Computed values

With DFT (PBE), we obtain for Co2AuGe2 (Pmma) a net moment of 0.12 μB/formula unit.
Calculations on CrSi4NbN6 (P-3m1) with LAK (remark: another spin order may be lower) yield a magnetic moment per formula unit of 4.54 μB.